C₃H₄O₂N₂ (C2/c, no. 15) was studied in derived from HSE06, and from the study of self-trapping (r2SCAN+rVV10, with the carrier's self-interaction removed), with any spin-orbit correction, where its calculated Eg (incl. any SOC shift) − STH level depth equals 4.33 eV.